Simulation summary

With DFT-r2SCAN, we obtain for Pb6Sb2O13 (space group Imm2) an electron effective mass along a of 0.35 m_e, a conduction-band effective mass along c of 0.41 m_e and an electron effective mass along b of 0.44 m_e.